DFT results

compound; symmetry; case; method; result
In4GeSe4; Pa-3; aluminum interstitial; r2SCAN, against HSE06's band edges; deepest defect energy level (above the VBM or below the CBM, whichever is closer) 0.24 eV
Tl3Pu2TiSe6; C2/m; -; r2SCAN+rVV10; "Bader partial charge averaged over Tl sites 0.55 e; Bader partial charge averaged over Pu sites 1.69 e; Bader partial charge averaged over Ti sites 1.62 e; Bader partial charge averaged over Se sites -1.11 e"
Sc3As2; Pnma; -; DFT (r2SCAN); "shear modulus of elasticity 56.2 GPa; tensile modulus 140 GPa; lateral contraction ratio ν 0.24; volumetric mass density 4.62 g/cm3; bulk modulus 90.3 GPa; AU 0.23"
Sc2Rh2Zn; C2/c; -; DFT (r2SCAN); bulk modulus B0 114 GPa